PBEsol+DMFT predicts that TiSnSe4 in P2/c has a highest long-lived on-site d-electron moment in the paramagnetic (PM) phase of 0.000 μ_B and a largest instantaneous d-electron local moment of 1.449 μ_B. PBEsol+DMFT predicts that VSn in I4/mmm, No. 139 has a highest long-lived on-site d-electron moment in the paramagnetic (PM) phase of 0.267 μ_B, a largest instantaneous d-electron local moment of 1.905 μ_B and a ratio of the quasiparticle effective mass to the band mass of 1.290. PBEsol+DMFT gives a (110)-oriented film of molybdenum dioxide (MoO2) (about 10 Å thick, with selenium in place of the outermost oxygen) a highest long-lived on-site d-electron moment in the paramagnetic (PM) phase of 0.267 μ_B, a largest instantaneous d-electron local moment of 1.735 μ_B and a ratio of the quasiparticle effective mass to the band mass of 1.277. PBEsol+DMFT predicts that Mn6FeInO2 in Fm-3m, No. 225 (-2.4% (001) biaxial strain) has a highest long-lived on-site d-electron moment in the paramagnetic (PM) phase of 3.655 μ_B and a largest instantaneous d-electron local moment of 3.790 μ_B. PBEsol+DMFT gives LiRuO3 in R-3 a highest long-lived on-site d-electron moment in the paramagnetic (PM) phase of 1.333 μ_B and a largest instantaneous d-electron local moment of 2.063 μ_B. PBEsol+DMFT predicts that ordered Hf0.5Zr0.5Pd in Pmmm, No. 47 (constrained to the HfZrAu2 lattice) has a highest long-lived on-site d-electron moment in the paramagnetic (PM) phase of 0.008 μ_B, a largest instantaneous d-electron local moment of 0.785 μ_B and a ratio of the quasiparticle effective mass to the band mass of 1.009. PBEsol+DMFT gives a neutral Ge vacancy in Mn3Ge in I4/mmm (32-atom cell) a highest long-lived on-site d-electron moment in the paramagnetic (PM) phase of 2.156 μ_B and a largest instantaneous d-electron local moment of 2.741 μ_B. PBEsol+DMFT gives Mn3Pd4In in I4/mmm, No. 139 (under 4 GPa pressure) (remark: not the ground state) a highest long-lived on-site d-electron moment in the paramagnetic (PM) phase of 3.916 μ_B and a largest instantaneous d-electron local moment of 4.005 μ_B. PBEsol+DMFT predicts that Hf4MnCu in P4/mmm, No. 123 (under uniaxial strain of +0.5% in the [100] direction) has a highest long-lived on-site d-electron moment in the paramagnetic (PM) phase of 0.877 μ_B, a largest instantaneous d-electron local moment of 1.996 μ_B and a ratio of the quasiparticle effective mass to the band mass of 1.420. PBEsol+DMFT gives Ca2Co2Cu in Immm, No. 71 a highest long-lived on-site d-electron moment in the paramagnetic (PM) phase of 0.716 μ_B, a largest instantaneous d-electron local moment of 1.460 μ_B and a ratio of the quasiparticle effective mass to the band mass of 2.112. PBEsol+DMFT gives Nb6MnAl in Pm-3, No. 200 a highest long-lived on-site d-electron moment in the paramagnetic (PM) phase of 0.590 μ_B, a largest instantaneous d-electron local moment of 2.301 μ_B and a ratio of the quasiparticle effective mass to the band mass of 1.226. PBEsol+DMFT gives MnIrPt6 in I4/mmm (+2.4% biaxial strain in the (001) plane, other dimensions held) a highest long-lived on-site d-electron moment in the paramagnetic (PM) phase of 4.347 μ_B and a largest instantaneous d-electron local moment of 4.412 μ_B. PBEsol+DMFT gives FePtO3 in R-3, No. 148 (remark: not the ground state) a highest long-lived on-site d-electron moment in the paramagnetic (PM) phase of 3.806 μ_B and a largest instantaneous d-electron local moment of 3.845 μ_B. PBEsol+DMFT gives MnGaSi in P4/nmm, No. 129 a highest long-lived on-site d-electron moment in the paramagnetic (PM) phase of 0.060 μ_B and a largest instantaneous d-electron local moment of 1.785 μ_B. PBEsol+DMFT predicts that Mn3Co4Al in Fmmm, No. 69 has a highest long-lived on-site d-electron moment in the paramagnetic (PM) phase of 3.282 μ_B and a largest instantaneous d-electron local moment of 3.495 μ_B. PBEsol+DMFT gives VSnSe3Te in C2/m, No. 12 (constrained to the VPtSe3Te lattice) a highest long-lived on-site d-electron moment in the paramagnetic (PM) phase of 1.042 μ_B, a largest instantaneous d-electron local moment of 2.100 μ_B and a ratio of the quasiparticle effective mass to the band mass of 1.805. PBEsol+DMFT predicts that the (10-10) FeCo4Pt surface in P6/mmm, No. 191 (6.9 Å thick layer) has a highest long-lived on-site d-electron moment in the paramagnetic (PM) phase of 2.414 μ_B and a largest instantaneous d-electron local moment of 2.699 μ_B. PBEsol+DMFT gives Co_{Pb} (site 1 of 2) in red lead (Pb3O4) in Pbam, No. 55 (1/12 substitution) a highest long-lived on-site d-electron moment in the paramagnetic (PM) phase of 1.071 μ_B and a largest instantaneous d-electron local moment of 1.611 μ_B. PBEsol+DMFT gives GdCoSi3 in Fmm2, No. 42 a highest long-lived on-site d-electron moment in the paramagnetic (PM) phase of 0.039 μ_B, a largest instantaneous d-electron local moment of 1.311 μ_B and a ratio of the quasiparticle effective mass to the band mass of 1.075. PBEsol+DMFT predicts that NbFeNi2 in P4/mmm has a highest long-lived on-site d-electron moment in the paramagnetic (PM) phase of 0.615 μ_B, a largest instantaneous d-electron local moment of 1.836 μ_B and a ratio of the quasiparticle effective mass to the band mass of 1.635. PBEsol+DMFT gives WFe3Si2 in P4/mmm, No. 123 (under 12 GPa pressure) a highest long-lived on-site d-electron moment in the paramagnetic (PM) phase of 0.127 μ_B, a largest instantaneous d-electron local moment of 1.622 μ_B and a ratio of the quasiparticle effective mass to the band mass of 1.234. PBEsol+DMFT gives NbVN2 in P-6, No. 174 a highest long-lived on-site d-electron moment in the paramagnetic (PM) phase of 0.051 μ_B, a largest instantaneous d-electron local moment of 1.674 μ_B and a ratio of the quasiparticle effective mass to the band mass of 1.164. PBEsol+DMFT predicts that stannite-type CuMn2InSe4 (-0.75% (001) biaxial strain) has a highest long-lived on-site d-electron moment in the paramagnetic (PM) phase of 4.807 μ_B and a largest instantaneous d-electron local moment of 4.827 μ_B. PBEsol+DMFT predicts that InRhTe2 in R-3m, No. 166 has a highest long-lived on-site d-electron moment in the paramagnetic (PM) phase of 0.000 μ_B, a largest instantaneous d-electron local moment of 1.109 μ_B and a ratio of the quasiparticle effective mass to the band mass of 1.014.